Compound  Space group  Functional  Formation energy [eV atom⁻¹]
C15H13Br4NO4  P-1, no. 2  r2SCAN+rVV10  -0.18
CaRhZn2Ga  Imm2  r2SCAN  -0.44
Mg5Ag2Ga intermetallic  Pbam, no. 55  r2SCAN  -0.14
Zn3S2Te  P3m1, no. 156  PET-MAD-S 1.6 (machine-learned potential)  -0.81